crystal & space group & method & result \\
\hline
monoclinic Br₂CoFK & P2₁/m & r2SCAN+U+rVV10 & NN Co–F separation 1.92 Å; NN K–F separation 2.51 Å; NN Co–Br separation 2.59 Å \\
tetragonal Co₄Pt & I4/m & r2SCAN + spin-orbit coupling & orbital magnetic moment of cobalt with spins along c 0.066 μB; orbital magnetic moment of cobalt with spins along the a axis 0.064 μB \\